PbCd(SeO3)2 [R-3]; r2SCAN; hole mass (in the ab plane) 4.7 m_e; hole mass (along c) 5.2 m_e
rhombohedral GdPaO4 [R-3m, #166]; r2SCAN; nearest neighbours (Pa–O) 2.17 Å; nearest neighbours (Gd–O) 2.41 Å
triclinic YSc3(BO3)4 [P-1, #2]; r2SCAN; mean on site force constant (Y) 228 N/m; mean on site force constant (Sc) 226 N/m; mean on site force constant (B) 611 N/m; mean on site force constant (O) 321 N/m
triclinic NbAsO4 [P-1, #2]; r2SCAN; energy above hull 19 meV/atom; cohesive energy 5.64 eV/atom; density 4.65 g/cm³
orthorhombic YPdGe3 [Cmmm, #65]; r2SCAN; field gradient Vzz (Y) 1.28 ×10²¹ V/m²; field gradient's asymmetry (Y) 0.02; field gradient Vzz (Pd) -5.08 ×10²¹ V/m²; field gradient's asymmetry (Pd) 0.21; quadrupole coupling size (Pd) 81.0 MHz; highest NQR line (Pd) 24.1 MHz
ScCuIn [Pmma]; r2SCAN; nearest neighbours (Cu–Cu) 2.50 Å; nearest neighbours (Cu–In) 2.66 Å; nearest neighbours (Sc–Cu) 2.73 Å
orthorhombic Y2CoNiGe4 [Amm2, #38]; r2SCAN; elastic constant (C44) 44.2 GPa; elastic constant (C55) 57.2 GPa; elastic constant (C66) 44.0 GPa
monoclinic Zr2VPd4As4 [Pm, #6]; r2SCAN; largest spin moment within a sphere 1.75 μB